- MoO(HSO4)(SO4) (space group P21/c): r²SCAN+U+rVV10 stiffness coefficient c44 64.1 GPa, stiffness coefficient c55 25.4 GPa, stiffness coefficient c66 22.6 GPa, stiffness coefficient c15 -3.1 GPa, stiffness coefficient c25 7.3 GPa, stiffness coefficient c35 -7.2 GPa
- rhombohedral ZnInGaO4 (space group R3m, rhombohedral), neutral v(O) defect, 3a position, fractional coordinates 0, 0, 0.36, oxygen-rich environment: r2SCAN unrelaxed defect formation energy 4.88 eV, net moment change 0.0 Bohr magnetons
- triclinic GaSnTaS5 (space group P1, triclinic), non-spin-polarized: r²SCAN+rVV10 enthalpy of formation -0.82 eV atom⁻¹
- triclinic FrP15 (space group P-1, triclinic): r²SCAN+rVV10 E_hull 0.0 meV per atom, mass per unit volume 2.83 g cm⁻³, heat of formation with spin-orbit effects included -0.122 eV atom⁻¹
- hexagonal ScAu2Al (space group P63/mmc, hexagonal): r2SCAN enthalpy of formation -0.76 eV atom⁻¹
- Rb2LiGdF6 (space group Fm-3m): r2SCAN mean Bader effective charge QB of Rb 0.90 e, mean Bader effective charge QB of Li 0.93 e, mean Bader effective charge QB of Gd 2.27 e, mean Bader effective charge QB of F -0.83 e
- fcc Pt(100)/L-Mg2NF(001) interface: r²SCAN+rVV10 with HSE06 band edges (remark: this method failed a lab check: a barrier's change between two metals on one substrate) n-type Schottky barrier 2.07 eV, p-type Schottky barrier 1.60 eV
- cubic PdGe2 (space group Fm-3m, cubic), (100) surface, top layer half a plane of Pd, then 2 Ge: r2SCAN specific surface energy 0.71 J m-2
- CrAmI6 (space group C2/m): r²SCAN+U+rVV10 μ_Cr 3.26 Bohr magnetons, μ_Am 6.06 Bohr magnetons
- tetragonal CrPd4PtP (space group P4/mmm, tetragonal): r²SCAN with spin–orbit coupling spin magnetization μ₀M 0.40 T
- NbRh3Zn2 (space group Cmmm): r2SCAN position of the reflectivity dip 630 nm, reflectance at the dip 48 %
- trigonal Rh2SnS3 (space group P-3m1, trigonal): r2SCAN closest Rh–S contact distance 2.34 Å, closest Rh–Sn contact distance 2.72 Å